Calculated properties

With r²SCAN, we obtain for MnAg3Zn12 [P4/mmm] a unit cell volume of 233.0 Å³, a number of atoms in the cell of 16 and a volume per atom of 14.56 Å³.
With HSE06, we obtain for CuCdO2 [P2/c] a volume of the conventional unit cell (Z = 6) of 281.3 Å³.
With SevenNet-0 (machine-learned potential), we obtain for Pb2Cd3SeTe4 [Immm] a cell volume V of 610.6 Å³ and a number of formula units Z of 2.
Calculations on AgScSnSe4 [Imma] with r²SCAN yield a cell volume V of 719.0 Å³ and a number of atoms in the cell of 28.
With PBE, we obtain for ruthenium diselenide [Pa-3] a volume of the conventional unit cell of 215.4 Å³, a number of formula units Z of 4 and a volume per atom of 17.95 Å³.
Calculations on Ag2GeTeS2 [Cc] with r2SCAN+rVV10 yield a unit-cell volume of 574.1 Å³ and a number of formula units Z of 4.
With r²SCAN, we obtain for MgBeZn2Te4 [P3m1] a unit-cell volume (Z = 1) of 226.7 Å³.
With PBEsol, we obtain for Pb4GeSeTe4 [R3m] a conventional cell volume (hexagonal axes, Z = 3) of 924.9 Å³.
With PBEsol, we obtain for HfZr5N6 [P-6m2] a volume of the unit cell of 140.7 Å³ and a number of atoms in the cell of 12.
Calculations on RbRhNp2S4 [Cmcm] with r²SCAN yield a cell volume V of 769.0 Å³, a number of atoms in the cell of 32 and a volume per atom of 24.03 Å³.
Calculations on tricopper silicide [Fm-3m] with PBEsol yield a unit cell volume of 186.1 Å³ and a number of atoms in the cell of 16.
Calculations on NaTmS2 [R-3m] with PBEsol yield a cell volume (hexagonal axes) of 259.4 Å³ and a number of atoms in the cell of 12.
Calculations on lithium borohydride [I-4] with r2SCAN+rVV10 yield a unit cell volume of 98.40 Å³ and a number of atoms in the cell of 12.
With CHGNet 0.3.0 (machine-learned potential), we obtain for HfZrTi2O8 [C222] a unit cell volume of 315.0 Å³ and a number of atoms in the cell of 24.
With r2SCAN+rVV10, we obtain for ScVAsSe2 [P21/m] a conventional cell volume of 217.7 Å³, a number of formula units Z of 2 and a volume per atom of 21.77 Å³.
With PBEsol, we obtain for YSc3AlN5 [Imm2] a volume of the conventional unit cell of 226.3 Å³ and a number of formula units Z of 2.